First-principles data

crystal  space group  functional  result
NaZnPuO₅  C2/c, monoclinic  r2SCAN  DOS effective mass md* of the conduction band 3.3 m0; effective density of states in the conduction band at room temperature 1.5e+20 per cm³; energy separation to the next conduction band of the same spin 0.01 eV; hole effective mass 3.2 m0; hole DOS effective mass 3.6 m0; Nv at room temperature 1.7e+20 per cm³
C₄₄H₂₈LiN₄  P1̄, triclinic  r2SCAN+rVV10  DOS effective mass md* of the conduction band 6.7 m0; effective density of states in the conduction band at room temperature 4.3e+20 per cm³; energy separation to the next conduction band of the same spin 1.47 eV; hole effective mass 18 m0; hole DOS effective mass 8.0 m0
CeDyS₃  Pnma, orthorhombic  r2SCAN  DOS effective mass md* of the conduction band 0.34 m0; effective density of states in the conduction band at room temperature 5e+18 per cm³; energy separation to the next conduction band of the same spin 0.28 eV; energy distance to the bottom of the conduction band of opposite spin 0.08 eV; hole effective mass 20 m0; hole DOS effective mass 9.2 m0
Mg₂CrO₂(BO₃)  Pbam, orthorhombic  r2SCAN+U  DOS effective mass md* of the conduction band 5.1 m0; effective density of states in the conduction band at room temperature 2.9e+20 per cm³; energy separation to the next conduction band of the same spin 0.00 eV; hole effective mass 5.3 m0; hole DOS effective mass 15 m0; Nv at room temperature 1.5e+21 per cm³
C₁₄H₁₅N₅O₆  Pc, monoclinic  r2SCAN+rVV10  DOS effective mass md* of the conduction band 3.8 m0; effective density of states in the conduction band at room temperature 1.8e+20 per cm³; spacing of the two lowest CBs 0.12 eV; hole effective mass 18 m0; hole DOS effective mass 9.4 m0; Nv at room temperature 7.2e+20 per cm³
Fr2RbInI6  Fm-3m  r2SCAN+rVV10  DOS effective mass md* of the conduction band 0.38 m0; effective density of states in the conduction band at room temperature 5.8e+18 per cm³; spacing of the two lowest CBs 2.19 eV; hole effective mass 1.8 m0; hole DOS effective mass 6.6 m0; Nv at room temperature 4.2e+20 per cm³
Bi4MgO9  P2/c  r2SCAN  DOS effective mass md* of the conduction band 0.97 m0; effective density of states in the conduction band at room temperature 2.4e+19 per cm³; spacing of the two lowest CBs 0.74 eV; hole effective mass 2.7 m0; hole DOS effective mass 2.8 m0; Nv at room temperature 1.2e+20 per cm³
C₂₃H₁₃NO₂  P2₁/m, monoclinic  r2SCAN+rVV10  DOS effective mass md* of the conduction band 13 m0; effective density of states in the conduction band at room temperature 1.1e+21 per cm³; spacing of the two lowest CBs 0.00 eV; hole effective mass 12 m0; hole DOS effective mass 8.7 m0; Nv at room temperature 6.4e+20 per cm³
ordered BeGe₀.₅Si₀.₅P₂  I4̄, tetragonal  r2SCAN  DOS effective mass md* of the conduction band 0.35 m0; effective density of states in the conduction band at room temperature 5.2e+18 per cm³; spacing of the two lowest CBs 0.38 eV; hole effective mass 0.40 m0; hole DOS effective mass 1.1 m0; Nv at room temperature 2.8e+19 per cm³
NaSr2DyF8  I-4m2  r2SCAN  DOS effective mass md* of the conduction band 0.54 m0; effective density of states in the conduction band at room temperature 1e+19 per cm³; spacing of the two lowest CBs 0.84 eV; hole effective mass 3.8 m0; hole DOS effective mass 4.2 m0; Nv at room temperature 2.2e+20 per cm³
Na₂CaMnAl₂(PO₄)₂(OH)₂F₄  P1̄, triclinic  r2SCAN+U  DOS effective mass md* of the conduction band 0.51 m0; effective density of states in the conduction band at room temperature 9e+18 per cm³; energy separation to the next conduction band of the same spin 0.25 eV; hole effective mass 34 m0; hole DOS effective mass 12 m0; Nv at room temperature 1e+21 per cm³
(NH₄)₄P₂O₇  C2/c, monoclinic  r2SCAN+rVV10  DOS effective mass md* of the conduction band 0.52 m0; effective density of states in the conduction band at room temperature 9.5e+18 per cm³; spacing of the two lowest CBs 0.81 eV; hole effective mass 20 m0; hole DOS effective mass 22 m0; Nv at room temperature 2.6e+21 per cm³